crystal	space group	case	functional	remark	energy of defect formation with the Fermi level at the gap centre [eV]
Cu2CdSnS4	Pmn21	Mg on Cu's site, in the growth that favours it most	r2SCAN with HSE06 band edges	-	0.36
RbNa2TmF6	R3	Ho on Na's site, site 3a at 0 0 0.22, in the growth that favours it most	r2SCAN with HSE06 band edges	-	-3.49
CuAl3As2Se2	P-4m2, no. 115	F-on-Se substitution, at the allowed chemical potentials that minimize its formation energy	r2SCAN with HSE06 band edges	-	2.39
Sr2InNbO6	P2_1/c, no. 14	In vacancy, at the allowed chemical potentials that minimize its formation energy	r2SCAN with HSE06 band edges	-	1.16
SrCaTeSe	R3m, no. 160	antisite Se on the Te sublattice, at the allowed chemical potentials that minimize its formation energy	r2SCAN+rVV10 with HSE06 band edges	-	0.02
Cu2CdSnSe2S2	C2, no. 5	Li-on-Cd substitution, at the allowed chemical potentials that minimize its formation energy	r2SCAN with HSE06 band edges	-	0.28
calcium cyanamide (CaCN2)	R-3m, no. 166	O-on-N substitution, at the allowed chemical potentials that minimize its formation energy	r2SCAN with HSE06 band edges	further charges may be stable	2.31
AgBi3O2(PO4)2	P1, no. 1	antisite Ag on the Bi sublattice, Wyckoff position 1a at (0.18, 0.59, 0.07), chemical potentials set by the host's decomposition phases	r2SCAN with HSE06 band edges	further charges may be stable	-0.22
Sm(SeO3)Cl	Pnma, no. 62	H interstitial, in equilibrium with the competing phases the host would decompose into	r2SCAN with HSE06 band edges	-	1.42
BiInTeS2	P21/m	S on Te's site, in the growth that favours it most	r2SCAN+rVV10 with HSE06 band edges	further charges may be stable	0.18
RbYS2	R-3m, no. 166	S vacancy, at the allowed chemical potentials that minimize its formation energy	r2SCAN+rVV10 with HSE06 band edges	further charges may be stable	-0.12
zinc monoarsenide (ZnAs)	Pbca, no. 61	Ge-on-As substitution, at the allowed chemical potentials that minimize its formation energy	r2SCAN with HSE06 band edges	-	0.66